First-principles data

According to HSE06@PBE, Ir1 Na4 O6 Ru1 [C2] (remark: another spin order may be lower) has a net magnetic moment of 3.0 μB per formula unit.
At the r2SCAN+rVV10 level, As1 C1 Th2 [I-42d] shows a net magnetic moment of 0.00 μB per formula unit.
According to r²SCAN, Ba2 Np1 O6 Zr1 [C2/m] has a net magnetic moment of 0.00 μB per formula unit.
According to r²SCAN, Pb2 Sc1 [Cmcm] has a net magnetic moment of 0.00 μB per formula unit.